MACE-MPA-0 (machine-learned potential) predicts that Mn4SSeTe2 [R3m] has a conventional cell volume (hexagonal axes) of 687.9 Å³, a number of formula units Z of 3 and a volume per atom of 28.66 Å³.
PBEsol+D3(BJ) predicts that Cs5AgCl4 [I4/mmm] has a unit-cell volume of 802.2 Å³ and a number of atoms in the cell of 20.
vdW-DF2 predicts that spinel cadmium chromite has a cell volume V of 688.2 Å³, a number of atoms in the cell of 56 and a volume per atom of 12.29 Å³.
r2SCAN+D3 predicts that CaC2-type potassium superoxide has a cell volume of 98.52 Å³ and a number of formula units Z of 2.
HSE06+D3 gives Bi4Ge3O12 [I-43d] a unit-cell volume (Z = 4) of 1138 Å³.
revTPSS gives NiSO4 [Cmcm] a unit cell volume of 258.5 Å³, a number of atoms in the cell of 24 and a volume per atom of 10.77 Å³.
r2SCAN predicts that copper(I) tetracyanoborate [P-43m, #215] has a unit-cell volume (10 atoms) of 156.2 Å³ and a volume per atom of 15.62 Å³.
PET-OMat-S (machine-learned potential) predicts that SrZrN2 [R-3m, #166] has a volume of the conventional unit cell (hexagonal axes, 12 atoms) of 176.9 Å³.
r2SCAN+U gives CuRh2O4 [I4_1/amd, #141] a cell volume (Z = 4) of 305.8 Å³ and a volume per atom of 10.92 Å³.
r2SCAN+U gives InTiO3 [P-1] a unit cell volume (10 atoms) of 118.3 Å³.
r2SCAN predicts that Zr2Ni5Rh [Pbam, #55] has a unit cell volume (Z = 2) of 211.7 Å³.
r2SCAN predicts that Pd9InSb2 [P-3m1, #164] has a cell volume (12 atoms) of 193.3 Å³.
PBEsol predicts that RuZn4Cd2 [I4/mmm, #139] has a unit-cell volume of 231.5 Å³ and a number of atoms in the cell of 14.
SevenNet-0 (machine-learned potential) gives CuPbF6 [P-3, #147] (remark: doubtful: it relaxed to a cell whose proportions differ from the given one's by over 8%) a unit cell volume (Z = 3) of 381.7 Å³.
r2SCAN+rVV10 predicts that MgCoTe3 [P2_1, #4] has a cell volume V of 1030 Å³ and a number of atoms in the cell of 40.
PBEsol gives CaPt2GaSi [P4/nmm, #129] a cell volume (Z = 2) of 176.7 Å³.